DFT results

- Ru3Zn (P4/mmm): r²SCAN unit-cell volume 54.12 Å³, number of atoms in the cell 4, volume per atom 13.53 Å³
- InGaSb2 (P3m1): r²SCAN unit cell volume 128.3 Å³, number of formula units Z 1, volume per atom 32.07 Å³
- Cu8SeS4Te3 (Cmm2): PET-OMat-S (machine-learned potential) unit-cell volume (32 atoms) 590.8 Å³, volume per atom 18.46 Å³
- TiRuCoP2 (I-4m2): r2SCAN+rVV10 volume of the conventional unit cell 129.5 Å³, number of formula units Z 2, volume per atom 12.95 Å³
- LuMg2N2 (P-3m1): r2SCAN+rVV10 volume of the unit cell (5 atoms) 73.70 Å³
- Li5H4F (R-3m): OFR2 conventional cell volume (hexagonal axes, Z = 3) 234.6 Å³
- Rb2CaMgF6 (Fm-3m): rev-vdW-DF2 volume of the conventional unit cell 631.2 Å³, number of formula units Z 4
- Mg2NiAu4 (I4/mmm): PET-OMat-S (machine-learned potential) unit cell volume (Z = 2) 249.6 Å³, volume per atom 17.83 Å³
- Ni4Pt4Cu3In4Sn4 (Amm2): r²SCAN conventional cell volume 639.5 Å³, number of formula units Z 2
- Sr2AlTaO6 (I4/m): GGA-PBEsol conventional cell volume (Z = 2) 235.3 Å³, volume per atom 11.76 Å³
- La2(Te2O4)(SO4)2 (P21/c): r2SCAN+rVV10 volume of the conventional unit cell (36 atoms) 554.0 Å³
- SnCl2 (Pmn21): r2SCAN+rVV10 cell volume (Z = 4) 310.0 Å³
- AgHS (P213): r²SCAN unit-cell volume (12 atoms) 255.7 Å³
- TiNbGa2 (P4/mmm): GGA-PBEsol unit cell volume 61.99 Å³, number of atoms in the cell 4
- CaPdAs (I41md): GGA-PBEsol cell volume V (Z = 4) 250.4 Å³, volume per atom 20.87 Å³
- BTe (R-3m): rVV10 cell volume (hexagonal axes) 254.1 Å³, number of atoms in the cell 12, volume per atom 21.17 Å³
- GaHf11N12 (P-62m): r²SCAN unit cell volume 863.3 Å³, number of atoms in the cell 72, volume per atom 11.99 Å³
- Ni5SiO7 (C2/m): r2SCAN+U unit cell volume 490.9 Å³, number of atoms in the cell 52, volume per atom 9.440 Å³
- PdSe2 (Pa-3): GGA-PBEsol unit-cell volume (12 atoms) 232.9 Å³, volume per atom 19.41 Å³
- Hg3AsS4Cl (P63mc): optB88-vdW unit-cell volume (18 atoms) 449.1 Å³
- Mg3Sc2TaN6 (C2/m): r²SCAN conventional cell volume (24 atoms) 258.7 Å³
- Ca2TmGaSe5 (Cmc21): r2SCAN+rVV10 unit cell volume 881.3 Å³, number of formula units Z 4, volume per atom 24.48 Å³
- ScOsGe (P-62m): r²SCAN conventional cell volume 144.5 Å³, number of formula units Z 3
- Mg26NiSe27 (Fm-3m): B3LYP unit cell volume (Z = 4) 4532 Å³
- TiWMoNi (F-43m): EAM (force field) cell volume 244.5 Å³, number of atoms in the cell 16
- Al2HfO5 (Cmcm): r²SCAN cell volume (Z = 4) 351.0 Å³, volume per atom 10.97 Å³
- Be3ZnTe2S2 (Cmm2): WC volume of the conventional unit cell (16 atoms) 309.1 Å³
- C32H34N4O2 (P-1): r2SCAN+rVV10 unit cell volume 659.5 Å³, number of atoms in the cell 72
- ZrSiO4 (F-43m): r²SCAN volume of the unit cell 559.9 Å³, number of formula units Z 4, volume per atom 23.33 Å³
- CoAu3Al4 (P-3m1): PET-OMat-S (machine-learned potential) unit-cell volume 140.6 Å³, number of atoms in the cell 8
- Zr4CoNi (I422): EAM (force field) unit-cell volume (12 atoms) 215.7 Å³
- LaTa2Sn2 (I4/mmm): PET-OMAD-S (machine-learned potential) conventional cell volume (Z = 2) 233.0 Å³